When In2Ga4AlP7 (R3m) is calculated with PET-OMAD-S (machine-learned potential), the volume of the unit cell (hexagonal axes, 42 atoms) is 908.7 Å³.

When Rb6Na2Nb2O9 (P-1) is calculated with DFT (LDA), the volume of the unit cell (Z = 1) is 351.9 Å³ and the volume per atom is 18.52 Å³.

When orthorhombic silicon diselenide is calculated with RPBE (remark: it relaxed far from the starting structure), the cell volume V is 575.8 Å³ and the number of formula units Z is 4.

When Sr3CaPd4Ag4 (Pmm2) is calculated with HSE12, the volume of the conventional unit cell is 262.6 Å³, the number of atoms in the cell is 12 and the volume per atom is 21.88 Å³.

When CuFeSn2O6 (R3) is calculated with rigid-ion Morse (force field), the unit-cell volume (hexagonal axes) is 324.0 Å³, the number of formula units Z is 3 and the volume per atom is 10.80 Å³.

We ran GFN1-xTB (tight binding) on InAl4P3As2 (R3m) and found that its cell volume V (hexagonal axes, 30 atoms) is 673.6 Å³ and its volume per atom is 22.45 Å³.

We ran PET-OMat-S (machine-learned potential) on Be (P63/mmc) and found that its unit cell volume (2 atoms) is 15.67 Å³.

We ran DFT-r2SCAN on Ag3IrBr2F6 (C2/m) and found that its volume of the unit cell is 427.7 Å³ and its number of atoms in the cell is 24.

We ran DFT-r2SCAN on LuPt2Si (Pnma) and found that its cell volume V (Z = 4) is 269.3 Å³ and its volume per atom is 16.83 Å³.

We ran DFT-r2SCAN on PtAu3 (P4/mmm) and found that its cell volume is 67.82 Å³, its number of atoms in the cell is 4 and its volume per atom is 16.95 Å³.

We ran PET-OMat-S (machine-learned potential) on Li2BaSrH6 (P4/mmm) and found that its unit cell volume is 119.8 Å³, its number of atoms in the cell is 10 and its volume per atom is 11.98 Å³.

When InAl4SbAs4 (R3m) is calculated with DFT-HSE06, the unit-cell volume (hexagonal axes) is 757.0 Å³, the number of atoms in the cell is 30 and the volume per atom is 25.23 Å³.